Computed values

crystal, symmetry, functional, elastic constant C11 [GPa], elastic constant C12 [GPa], elastic constant C13 [GPa], elastic constant C22 [GPa], elastic constant C23 [GPa], elastic constant C33 [GPa]
Pb2(HF2)(PF6)F2, P-1, r2SCAN+rVV10, 94.9, 15.6, 35.2, 90.4, 26.2, 66.3